Computed values

We ran r2SCAN+rVV10 on KScSnBr6 (P-31c) and found that its volume is 34.4 Å³/atom.